Simulation summary

C12H6O2S2 in P21/c was studied in r²SCAN+rVV10, where its Pugh's ratio B/G equals 2.18, its compressional wave velocity equals 3.58 km s⁻¹, its transverse wave speed c<sub>T</sub> equals 1.91 km s⁻¹, its Debye sound velocity v<sub>D</sub> equals 2.14 km s⁻¹, its Debye temperature θ<sub>D</sub> equals 286 K and its theoretical minimum κ<sub>L</sub> equals 0.84 W/(m·K).
the Sn (100)/rutile-type SnO<sub>2</sub> (110) interface was studied in r²SCAN+rVV10 (remark: this method failed a lab check: a work of adhesion's change between two substrates), where its interfacial cleavage energy equals 1.39 J/m^2, its work of adhesion (lesser of the work of separation and twice the metal surface energy) equals 1.19 J/m^2 and its contact angle equals 0 deg.
Within r2SCAN, monoclinic SrHfV<sub>2</sub>O<sub>8</sub> in C2/m (+1.5% strain applied along the [001] axis) is found to have an energy difference ΔE with respect to the unstrained lattice of 0.909 meV atom⁻¹ and a uniaxial stress (+ tensile, − compressive) of 1.266 GPa.
Within r2SCAN, KGaH2 in Pnma is found to have a Ga quadrupolar coupling magnitude of 24.7 MHz and a maximum gallium nuclear quadrupole resonance (NQR) frequency of 13.0 MHz.
Within r2SCAN, tetragonal IrCu<sub>8</sub> in I4/mmm is found to have a B<sub>0</sub> of 181 GPa.
La5Ni2Au5 in C2/m was studied in r2SCAN, where its g(E<sub>F</sub>) equals 0.64 per eV per atom.
Within r2SCAN, tetragonal TiV<sub>2</sub>B<sub>2</sub> in P4/mbm is found to have a spectral position of the reflectivity minimum of 460 nm and a reflectance R(λ<sub>dip</sub>) of 49 %.
orthorhombic BaCaSn in Pnma was studied in r²SCAN + spin-orbit coupling (remark: The undoped crystal's own electrons and holes change the coefficient by 10 μV/K or more up to 10¹⁹ per cm³ at 600 K and up to 10²⁰ at 900 K, and the second set's often at heavier doping and lower temperature too. Those values, of which some even have their sign reversed, hang on the gap, and on giving electrons and holes the same relaxation time. r2SCAN usually makes a gap too narrow. HSE06 gives these bands a gap of 0.57 eV), where its thermoelectric power of the undoped crystal at 300 K with density-of-states scattering equals -777 μV/K, its thermoelectric power of the undoped crystal at 600 K with density-of-states scattering equals -399 μV/K and its thermoelectric power of the undoped crystal at 900 K with density-of-states scattering equals -271 μV/K.
Within LC-ωPBE, monoclinic Li<sub>2</sub>WO<sub>3</sub>(TeO<sub>3</sub>) in P2<sub>1</sub>/c (r2SCAN-optimized structure) is found to have a calculated E<sub>gap</sub> of 10.20 eV.
Within r²SCAN and r²SCAN+rVV10, Ag2GeSe2S in Cmc21 is found to have a largest component of the Pockels tensor of 8.02 pm/V, a largest product of the cubed refractive index and the Pockels coefficient of 223 pm/V and a highest n³r normalized by the relative permittivity in the field direction of 16.9 pm/V.
Within r2SCAN, Ba2In2Sn7 in C2/m is found to have an absorption cross section per unit volume of a small sphere in water from 400 to 700 nm of 13 μm²/μm³ and an absorption cross section per unit volume of a small sphere in water from 700 to 1350 nm of 4.3 μm²/μm³.
IrIn2 in Fddd was studied in r2SCAN, where its density ρ equals 11.69 g/cm3, its ΔE vs. competing phases equals 29 meV atom⁻¹, its atomization energy per atom equals 4.23 eV/atom and its Fermi-level density of states equals 0.49 per eV per atom.
AgSeO4 in Pnma was studied in r2SCAN, where its net spin moment equals 0.00 Bohr magnetons per atom.
Within r2SCAN, tetragonal Pd<sub>5</sub>CdP in P4/mmm is found to have an average volume per atom of 15.5 Å³/atom.
orthorhombic OsCl<sub>4</sub> in Cmmm was studied in r²SCAN+rVV10 and HSE06, where its position of the strongest infrared absorption band equals 359 1/cm, its IR intensity of the most intense mode equals 280 km/mol, its total IR intensity equals 587 km/mol and its highest LO frequency of the IR-active modes equals 394 1/cm.
rhombohedral Sc<sub>2</sub>NO in R-3m was studied in r2SCAN, where its basal-plane ρλ equals 10.05 10⁻¹⁶ Ω m² and its c-axis resistivity–mean free path product equals 13.34 10⁻¹⁶ Ω m².
Within r²SCAN+rVV10, TiSe (10-10) with an YPt<sub>3</sub> (110) overlayer is found to have a work of separation (WoS) of 2.64 J/m^2, a shortest distance across the interface of 2.39 Å and a ΔΦ (YPt<sub>3</sub> relative to TiSe) of 1.01 eV.
Within PBEsol+DMFT, tetragonal Fe<sub>5</sub>Co<sub>2</sub>Rh in I4/mmm is found to have a largest screened d-shell local moment in the paramagnetic phase of 2.344 μB and a highest instantaneous on-site magnetic moment of the d electrons of 2.639 μB.
Within HSE06 + spin-orbit coupling, Hg0.125Cd0.875S/Hg0.6875Cd0.3125S on InP(001) is found to have a ΔE<sub>c</sub> (Hg<sub>0.6875</sub>Cd<sub>0.3125</sub>S relative to Hg<sub>0.125</sub>Cd<sub>0.875</sub>S) of -0.628 eV, a ΔE<sub>v</sub> (Hg<sub>0.125</sub>Cd<sub>0.875</sub>S relative to Hg<sub>0.6875</sub>Cd<sub>0.3125</sub>S) of -0.394 eV, a calculated bandgap of Hg<sub>0.125</sub>Cd<sub>0.875</sub>S of 1.835 eV and a calculated bandgap of Hg<sub>0.6875</sub>Cd<sub>0.3125</sub>S of 0.813 eV.
Within r2SCAN, rhombohedral TiTaC<sub>2</sub> in R-3m is found to have a plasma frequency of 6.4 eV, a v<sub>F</sub>,rms of 0.76 ×10⁶ m/s, a spin-summed density of states at the Fermi energy of 0.28 per eV per atom, a λ of 0.53, a transport e-ph coupling strength (λ<sub>tr</sub>) of 0.67 and a phonon energy at which the cumulative transport electron-phonon coupling reaches half its total of 33 meV.
Within r2SCAN, trigonal GdHoCu<sub>2</sub>O<sub>4</sub> in P-3m1 is found to have a net magnetic moment excluding Ho 4f moments of 0.00 μB per formula unit.
Within HSE06, C15H10BrFO in P-1 is found to have a calculated min. direct gap of 2.94 eV and a calculated E<sub>g</sub>^SOC of 2.94 eV.
triclinic NbV<sub>2</sub>Mo<sub>6</sub> in P-1 was studied in r2SCAN, where its absorption cross section per unit volume of a small sphere in water from 400 to 700 nm equals 10 μm²/μm³ and its absorption cross section per unit volume of a small sphere in water from 700 to 1350 nm equals 3.6 μm²/μm³.
rhombohedral LaMg<sub>3</sub>As<sub>3</sub> in R-3 was studied in r²SCAN+rVV10, where its number of electrons in occupied 5d states per La atom equals 1.9, its number of electrons in occupied 4f states per La atom equals 0.2, its La 4f-band center vs. VBM (occupied states) equals -1.10 eV, its number of electrons in occupied 4s states per As atom equals 1.7, its As 4s-band center vs. VBM (occupied states) equals -9.91 eV and its number of electrons in occupied 4p states per As atom equals 4.6.